Calculated properties

| Crystal | Symmetry | Method | Result |
|---|---|---|---|
| YCoRuP₂ | I4̄m2 | r2SCAN | energy above hull 62 meV/atom; cohesive energy 5.40 eV/atom; states at Fermi level 0.41 per eV per atom; unenhanced Sommerfeld coefficient 4.90 mJ/(mol K²); density 7.11 g/cm³ |
| Ag₄SnSe₅ | I4/m | r2SCAN | energy above hull 32 meV/atom; cohesive energy 2.93 eV/atom; states at Fermi level 0.32 per eV per atom; unenhanced Sommerfeld coefficient 7.4 mJ/(mol K²); density 7.21 g/cm³; formation energy with spin-orbit coupling -0.190 eV/atom |
| Ca4Ag3Ge | R-3m | r2SCAN | energy above hull 39 meV/atom; cohesive energy 3.02 eV/atom; states at Fermi level 0.44 per eV per atom; unenhanced Sommerfeld coefficient 8.24 mJ/(mol K²); density 4.71 g/cm³ |
| SnNb₃Se₆ | P6₃22 | r2SCAN | energy above hull 0.0 meV/atom; cohesive energy 4.71 eV/atom; states at Fermi level 0.35 per eV per atom; unenhanced Sommerfeld coefficient 8.3 mJ/(mol K²); density 6.02 g/cm³; formation energy with spin-orbit coupling -0.932 eV/atom |
| TiNi2Al3 | P4/mmm | r2SCAN | energy above hull 17 meV/atom; cohesive energy 4.73 eV/atom; states at Fermi level 0.47 per eV per atom; unenhanced Sommerfeld coefficient 6.60 mJ/(mol K²); density 5.18 g/cm³ |
| Ta₂Ni₃Pt₄ | C2/m | r2SCAN | energy above hull 52 meV/atom; cohesive energy 6.41 eV/atom; states at Fermi level 0.60 per eV per atom; unenhanced Sommerfeld coefficient 12.78 mJ/(mol K²); density 17.29 g/cm³; formation energy with spin-orbit coupling -0.567 eV/atom |
| Sc₆MgAg₅ | Immm | r2SCAN | energy above hull 6 meV/atom; cohesive energy 3.58 eV/atom; states at Fermi level 0.70 per eV per atom; unenhanced Sommerfeld coefficient 19.9 mJ/(mol K²); density 5.67 g/cm³ |
| Hf₂TiZn | P4/mmm | r2SCAN | energy above hull 50 meV/atom; cohesive energy 4.82 eV/atom; states at Fermi level 0.86 per eV per atom; unenhanced Sommerfeld coefficient 8.08 mJ/(mol K²); density 10.24 g/cm³; formation energy with spin-orbit coupling -0.109 eV/atom |
| AgAu₄Zn₃ | I4/mmm | r2SCAN | energy above hull 16 meV/atom; cohesive energy 2.80 eV/atom; states at Fermi level 0.23 per eV per atom; unenhanced Sommerfeld coefficient 4.24 mJ/(mol K²); density 14.07 g/cm³; formation energy with spin-orbit coupling -0.187 eV/atom |
| Sc₃Ni₂₀P₆ | Fm3̄m | r2SCAN | energy above hull 11 meV/atom; cohesive energy 4.94 eV/atom; states at Fermi level 0.41 per eV per atom; unenhanced Sommerfeld coefficient 27.8 mJ/(mol K²); density 7.36 g/cm³ |
| YRhIn4Ga | P4/mmm | r2SCAN | energy above hull 45 meV/atom; cohesive energy 3.66 eV/atom; states at Fermi level 0.32 per eV per atom; unenhanced Sommerfeld coefficient 5.25 mJ/(mol K²); density 7.80 g/cm³ |
| Mg₂HfPd₃ | P4/mmm | r2SCAN | energy above hull 18 meV/atom; cohesive energy 4.38 eV/atom; states at Fermi level 0.47 per eV per atom; unenhanced Sommerfeld coefficient 6.72 mJ/(mol K²); density 8.98 g/cm³; formation energy with spin-orbit coupling -0.700 eV/atom |
| FeNiCu₂ | P4mm | r2SCAN | energy above hull 79 meV/atom; cohesive energy 4.25 eV/atom; states at Fermi level 0.52 per eV per atom; unenhanced Sommerfeld coefficient 4.92 mJ/(mol K²); density 8.83 g/cm³ |
| HfZnGa₆ | P4/mmm | r2SCAN | energy above hull 116 meV/atom; cohesive energy 3.20 eV/atom; states at Fermi level 0.36 per eV per atom; unenhanced Sommerfeld coefficient 6.88 mJ/(mol K²); density 8.21 g/cm³; formation energy with spin-orbit coupling -0.094 eV/atom |
| LuGe₂ | Cmcm | r2SCAN | energy above hull 8 meV/atom; cohesive energy 4.62 eV/atom; states at Fermi level 0.37 per eV per atom; unenhanced Sommerfeld coefficient 2.64 mJ/(mol K²); density 8.88 g/cm³ |
| La6ScIn2 | C2/m | r2SCAN | energy above hull 63 meV/atom; cohesive energy 3.89 eV/atom; states at Fermi level 0.81 per eV per atom; unenhanced Sommerfeld coefficient 17.19 mJ/(mol K²); density 6.20 g/cm³ |
| Mg₈Pt₂Ga | C2/m | r2SCAN | energy above hull 20 meV/atom; cohesive energy 3.01 eV/atom; states at Fermi level 0.29 per eV per atom; unenhanced Sommerfeld coefficient 7.6 mJ/(mol K²); density 5.20 g/cm³; formation energy with spin-orbit coupling -0.461 eV/atom |
| Y₄Fe₃Ga₁₆ | P4/mmm | r2SCAN | energy above hull 10 meV/atom; cohesive energy 3.74 eV/atom; states at Fermi level 0.31 per eV per atom; unenhanced Sommerfeld coefficient 16.6 mJ/(mol K²); density 6.73 g/cm³ |
| Mg₅CuAu₆ | Immm | r2SCAN | energy above hull 12 meV/atom; cohesive energy 3.26 eV/atom; states at Fermi level 0.27 per eV per atom; unenhanced Sommerfeld coefficient 7.4 mJ/(mol K²); density 11.18 g/cm³; formation energy with spin-orbit coupling -0.522 eV/atom |
| MgRhCuAu | Pmmm | r2SCAN | energy above hull 15 meV/atom; cohesive energy 3.93 eV/atom; states at Fermi level 0.57 per eV per atom; unenhanced Sommerfeld coefficient 5.40 mJ/(mol K²); density 11.04 g/cm³; formation energy with spin-orbit coupling -0.323 eV/atom |
| Zr₃NiRhCuAl₃ | P6̄ | r2SCAN | energy above hull 2 meV/atom; cohesive energy 5.35 eV/atom; states at Fermi level 0.31 per eV per atom; unenhanced Sommerfeld coefficient 6.66 mJ/(mol K²); density 6.47 g/cm³ |
| HfCu₂Ag | Fm3̄m | r2SCAN | energy above hull 104 meV/atom; cohesive energy 4.29 eV/atom; states at Fermi level 0.55 per eV per atom; unenhanced Sommerfeld coefficient 5.16 mJ/(mol K²); density 11.35 g/cm³; formation energy with spin-orbit coupling -0.039 eV/atom |
| Sr₂In₂Bi₃ | C2/m | r2SCAN+rVV10 | energy above hull 51 meV/atom; cohesive energy 3.01 eV/atom; states at Fermi level 0.19 per eV per atom; unenhanced Sommerfeld coefficient 3.15 mJ/(mol K²); density 7.10 g/cm³; formation energy with spin-orbit coupling -0.592 eV/atom |
| InSn₃ | I4/mmm | r2SCAN | energy above hull 171 meV/atom; cohesive energy 2.87 eV/atom; states at Fermi level 0.42 per eV per atom; unenhanced Sommerfeld coefficient 3.96 mJ/(mol K²); density 7.23 g/cm³; formation energy with spin-orbit coupling 0.176 eV/atom |